formula, symmetry, theory, remark, result
Ca1 Cl6 Np1 Rb1, P-31c, r2SCAN+U, -, unit cell volume 630.9 Å³; number of atoms in the cell 18
TiSeSN3Cl2, P-1, rev-vdW-DF2, -, cell volume (16 atoms) 309.8 Å³
Fe4 Ni1 Ti5, P4/mmm, SevenNet-0 (machine-learned potential), -, conventional cell volume (Z = 1) 131.0 Å³
defect chalcopyrite HgGa2Te4, -, r²SCAN, -, unit cell volume (Z = 2) 458.0 Å³
Cd2SeTe, P3m1, GGA-PBE, -, unit cell volume 130.7 Å³; number of formula units Z 1
Ag6 Ge6 P12 Pb1 Si2 Sn1, Cm, r²SCAN, -, cell volume (56 atoms) 1133 Å³
Ba1 La1 Pt1, P4/nmm, DFT-LDA, -, cell volume V 191.5 Å³; number of formula units Z 2; volume per atom 31.92 Å³
vulcanite CuTe, Pmmn, r²SCAN, -, volume of the unit cell 96.56 Å³; number of formula units Z 2
Fe1 Ru1 V2, P4/mmm, MACE-MPA-0 (machine-learned potential), -, volume of the conventional unit cell 51.32 Å³; number of formula units Z 1; volume per atom 12.83 Å³
Se4 W1 Zr1, P3m1, rev-vdW-DF2, -, cell volume 136.6 Å³; number of atoms in the cell 6; volume per atom 22.76 Å³
Ga3 Hg1 Ir4, P4/mmm, DFT-LDA, -, cell volume (Z = 1) 114.6 Å³; volume per atom 14.33 Å³
Mo2 Sc1 Si2, P4/mbm, PET-MAD-S 1.6 (machine-learned potential), -, cell volume V (Z = 2) 151.9 Å³
AuNiP, P4/nmm, r²SCAN, -, unit cell volume 86.19 Å³; number of atoms in the cell 6
Au9 Ni2 Pt1, C2/m, r²SCAN, doubtful, volume of the unit cell (Z = 2) 393.9 Å³
B2 Ru3 Tm1, P6/mmm, r²SCAN, -, conventional cell volume 77.28 Å³; number of formula units Z 1; volume per atom 12.88 Å³
Al2 Cu1 Rh1, P4/mmm, GGA-PBE, -, cell volume 53.87 Å³; number of atoms in the cell 4